At the r²SCAN level, Ba4CaMg5 [P4/mmm] shows a wavelength at the reflectance minimum of 700 nm and a reflectivity at the bottom of the spectral dip of 49 %. According to r2SCAN+rVV10, RaPoI [Immm] has a hole mass along the a-axis of 0.63 m_0 and a b-axis hole mass m<sub>h</sub>,b of 1.1 m_0. At the rev-vdW-DF2 level, InSb<sub>3</sub>Te<sub>6</sub> [R-3m] shows a net magnetic moment μ of 0.00 μ_B/atom. At the r2SCAN+U level, CoRh2GeO6 [R3] shows a VBM offset between the two spin channels of 0.10 eV and an energy separation between the spin-up and spin-down conduction band minima of 0.00 eV. At the HSE level, Ga on Hf's site next to Sr on Hf's site in HfZrO4 [Pc] (an ordered alloy) (remark: the host may rearrange around Ga_Hf–Sr_Hf(0)) shows a pairing energy (energy released on pairing) for neutral pair from neutral constituents of 1.19 eV. According to PET-OMat-S (machine-learned potential), Rb<sub>4</sub>Li<sub>2</sub>BiSb [Amm2] (uniaxial strain ε = -3% along [001]) has a wavenumber of the lowest-lying optical phonon at the Brillouin zone centre (negative if imaginary) of 39.41 cm-1. At the r2SCAN + spin-orbit coupling level, holes in AgScSeS [R3m] shows a Seebeck coefficient (1e+18 cm⁻³ doping, 600 K) of 518 μV K⁻¹, a Seebeck coefficient (1e+19 cm⁻³ doping, 600 K) of 325 μV K⁻¹, a Seebeck coefficient (1e+20 cm⁻³ doping, 600 K) of 166 μV K⁻¹ and a Seebeck coefficient (1e+21 cm⁻³ doping, 600 K) of 88 μV K⁻¹. According to HSE, Cd(ClO<sub>4</sub>)<sub>2</sub> [P-3m1] has a hole Fermi surface complexity factor (HSE06) of 3.9, a smallest principal hole effective mass (HSE06) of 7.70 m_0, a largest principal hole effective mass (HSE06) of 26.71 m_0, a minimum same-k energy spacing between the topmost valence band and the next near the valence band maximum in HSE06 of 0.01 eV, an assured hole Fermi surface complexity factor (HSE06) of 3.9 and an assured hole density-of-states effective mass (HSE06) of 18.26 m_0. At the r²SCAN level, KTl<sub>3</sub>(CO<sub>3</sub>)<sub>4</sub> [R32] shows a worst-axis ρ<sub>0λ</sub> of 56.8 ×10⁻¹⁶ Ω m². At the r2SCAN+rVV10 level, K2CaZr(C2O4)4·8H2O [I-4] shows a d<sub>NN</sub>(H–O) of 0.97 Å, a d<sub>NN</sub>(C–O) of 1.23 Å, a d<sub>NN</sub>(Zr–O) of 2.19 Å, a d<sub>NN</sub>(Ca–O) of 2.39 Å and a d<sub>NN</sub>(K–O) of 2.70 Å. According to r²SCAN, PtCu<sub>4</sub> [I4/m] has a density of states at the Fermi level of 0.31 per eV per atom. At the r²SCAN level, a (130) slab of Sc<sub>6</sub>InS<sub>4</sub> [Cmcm] (top layer half a plane of In, then Sc) shows a workfunction of 3.18 eV.